Calculated properties

beta-zinc pyrophosphate by PBE → cell volume (22 atoms) 247.9 Å³, volume per atom 11.27 Å³
hexagonal PrPtSb (P6<sub>3</sub>mc, hexagonal) by r2SCAN → cell volume 149.0 Å³, number of atoms in the cell 6
tetragonal Au<sub>4</sub>In (I4/m, tetragonal) by BEEF-vdW → cell volume 194.4 Å³, number of atoms in the cell 10
orthorhombic ordered La<sub>2</sub>Se<sub>1.5</sub>S<sub>1.5</sub> (Pmc2<sub>1</sub>, orthorhombic) by LDA → cell volume 506.4 Å³, number of atoms in the cell 20
orthorhombic Pb<sub>2</sub>MgSe<sub>3</sub> (Pnma, orthorhombic) by r2SCAN+rVV10 → cell volume (24 atoms) 666.0 Å³, volume per atom 27.75 Å³
Co2Sn3 (R-3c) by r2SCAN → cell volume (hexagonal axes, Z = 6) 574.7 Å³
hexagonal Zr<sub>10</sub>Sn<sub>3</sub>Si<sub>3</sub> (P-62m, hexagonal) by r2SCAN → cell volume 336.8 Å³, number of formula units Z 1
cubic WIr<sub>3</sub> (Pm-3m, cubic) by PBEsol → cell volume (4 atoms) 57.33 Å³
monoclinic Ba<sub>2</sub>AmTaO<sub>6</sub> (C2/m, monoclinic) by r2SCAN → cell volume (Z = 2) 314.0 Å³
SrCaSn (Pnma) by HSE06 → cell volume 422.3 Å³, number of atoms in the cell 12, volume per atom 35.19 Å³
hexagonal ZrTiBSe (P-6m2, hexagonal) by BEEF-vdW → cell volume (8 atoms) 128.5 Å³
ZnTe (F-43m) by PET-MAD-S 1.6 (machine-learned potential) → cell volume 228.2 Å³, number of formula units Z 4, volume per atom 28.52 Å³
chalcopyrite ZnGeSb<sub>2</sub> by HSEsol → cell volume (16 atoms) 443.5 Å³, volume per atom 27.72 Å³
ideal β-cristobalite GeO2 (Fd-3m) by AM05 → cell volume 516.0 Å³, number of atoms in the cell 24
NbCu (P4/mmm) by BEEF-vdW → cell volume (2 atoms) 30.48 Å³
monoclinic La<sub>4</sub>SbAs<sub>2</sub>Te (P2/m, monoclinic) by PBEsol → cell volume 245.7 Å³, number of formula units Z 1
orthorhombic Li<sub>7</sub>Ag<sub>2</sub>As<sub>3</sub> (Imm2, orthorhombic) by HSE06 → cell volume 360.2 Å³, number of atoms in the cell 24
Mg5S3SeTe (R3m) by PBEsol → cell volume (hexagonal axes) 755.5 Å³, number of formula units Z 3
triclinic AlCu (P-1, triclinic) by PET-OMat-S (machine-learned potential) → cell volume (Z = 5) 139.7 Å³
cubic CaCu<sub>3</sub>Co<sub>2</sub>Ge<sub>2</sub>O<sub>12</sub> (Pn-3, cubic) by r2SCAN → cell volume 366.0 Å³, number of formula units Z 2
monoclinic Na<sub>2</sub>CuFe<sub>2</sub>O<sub>6</sub> (C2, monoclinic) by r2SCAN → cell volume (22 atoms) 240.9 Å³, volume per atom 10.95 Å³
C15H18O5S2 (Cc) by r2SCAN+rVV10 → cell volume 1459 Å³, number of formula units Z 4
TlSrTaO4 (P4/nmm) by HSE06 → cell volume (Z = 2) 223.7 Å³
trigonal PbBiSbO<sub>6</sub> (P312, trigonal) by r2SCAN-L → cell volume 139.5 Å³, number of formula units Z 1